Task: estimate the PET-OMat-S (machine-learned potential) result for Ga9 Mn3 Y1 (C2/m).
Answer: unit cell volume (26 atoms) 414.5 Å³ and volume per atom 15.94 Å³

Task: estimate the DFT-r2SCAN result for Nb6SbTe (Pm-3).
Answer: unit cell volume (Z = 1) 146.6 Å³